Simulation summary

Calculations on Hf2MnPd9 (space group P4/mmm, tetragonal) with r²SCAN yield a shear modulus of 78.1 GPa, a Young's modulus of 204 GPa, a Poisson ratio of 0.31, a density of 12.2 g/cm³, a hydrostatic bulk modulus of 179 GPa and a universal anisotropy index of 0.60. With r²SCAN, we obtain for GeKS3V (space group P2_1/m, monoclinic) a hole mass (along b) of 0.42 m_e, a hole mass (along [101]) of 0.56 m_e and a hole mass (at 18° from [10−1]) of 17 m_e. With r2SCAN+rVV10 with HSE06 band edges, we obtain for S on O's site in Bi(HSeO3)(SeO3) (space group Cc) (site 4a at 0.24 0.23 0.13) (remark: further charges may be stable) a unpaired electrons (charge +2) of 0.00, a unpaired electrons (charge +1) of 1 and a unpaired electrons (charge 0) of 0.00. With r2SCAN+rVV10, we obtain for P-4m2 AlGaAs2(001) [zincblende (100)]/P4mm PbTiO3(100) a work of separation of 1.21 J/m², a shortest distance across of 1.88 Å and an interface dipole of 0.625 eV. With r²SCAN, we obtain for corundum-type Mg4O9Ta2 a band gap's slope at 300 K of -0.81 meV/K, a band gap's zero point shift of -710 meV, a band gap's shift at 300 K of -824 meV, a band gap's change from 0 to 300 K of -114 meV and a mean electronic permittivity of 3.60. With r2SCAN+rVV10, we obtain for Br9C2Pr5 (space group P2_1/c, monoclinic) a distance to the next valence band of 0.00 eV. With r2SCAN+rVV10 with HSE06 band edges, we obtain for the H_i defect in P6Rb4Se18Th2 (space group P-1, triclinic) (in the growth that favours it most) a formation energy with Fermi level at valence band top (charge +1) of 0.39 eV and a formation energy with Fermi level at valence band top (charge -1) of 3.00 eV. Calculations on Ac3CeNa4S8 (space group R-3m, rhombohedral) with r2SCAN+rVV10 yield a volume of 26.3 Å³/atom. With r²SCAN, we obtain for silver(I) hexafluorophosphate (space group Fm-3m, cubic) a nearest neighbours (P–F) of 1.62 Å and a nearest neighbours (Ag–F) of 2.45 Å. With r²SCAN, we obtain for Au6GaMg5 (space group Immm, orthorhombic) a width of hyperbolic range of 0.00 eV and a mean interband ε2 from 800 to 2500 nm of 47. With r²SCAN, we obtain for Al3GeMg2 (space group R-3m, rhombohedral) an interband ε2 (3 eV) of 13 and an interband ε2 (5 eV) of 2.6. Calculations on the 193Ir Mössbauer spectrum of CuIrMg4 (space group I422, tetragonal) with r²SCAN yield an isomer shift against Ir metal (Ir) of 0.51 mm/s. Calculations on Fm-3m Co2MnSi(111)/I4/mmm WSi2(110) with r2SCAN+rVV10 yield a work of separation of 4.70 J/m², a shortest distance across of 2.20 Å and a contact potential of -0.43 eV. Calculations on NbW5 (space group Cmmm, orthorhombic) with r²SCAN yield a resistivity rise at 300 K of 0.37 % per K, a resistivity at 77 K of 0.60 μΩ cm, a resistivity of 8nm wire along best of three axes at 300 K of 16 μΩ cm, a current weighted mean free path at 300 K of 23 nm, a Drude lifetime at 300 K of 22 fs and an electronic thermal conductivity by Wiedemann Franz at 300 K of 150 W/(m K). Calculations on Al2HfPt (space group Cmcm, orthorhombic) with r²SCAN yield a shear modulus of 72.2 GPa, a Young's modulus of 187 GPa, a Poisson ratio of 0.30, a density of 10.5 g/cm³, a hydrostatic bulk modulus of 154 GPa and a universal anisotropy index of 0.72. With HSE06, we obtain for Ni3RuTaTi (space group R3m, rhombohedral) a formation energy of -0.20 eV/atom.